| formula | space group | theory | imaginary dielectric function ε2 (interband only) at 0.5 eV | imaginary dielectric function ε2 (interband only) at 0.75 eV | imaginary dielectric function ε2 (interband only) at 1 eV | imaginary dielectric function ε2 (interband only) at 1.25 eV | imaginary dielectric function ε2 (interband only) at 1.5 eV | imaginary dielectric function ε2 (interband only) at 2 eV |
|---|---|---|---|---|---|---|---|---|
| Rh3Tl2S2 | R-3m | DFT (r2SCAN) | 16 | 16 | 29 | 37 | 29 | 13 |
| Ta5Nb4Pd2 | C2/m | DFT (r2SCAN) | 129 | 90 | 63 | 47 | 36 | 26 |